Calculated properties

Within DFT (PBEsol), Ag3Sn [P63/mmc] is found to have a conventional cell volume (Z = 2) of 145.3 Å³.
SnSbSe2 [P2_1/m, #11] was studied in r2SCAN meta-GGA, where its conventional cell volume equals 233.3 Å³ and its number of atoms in the cell equals 8.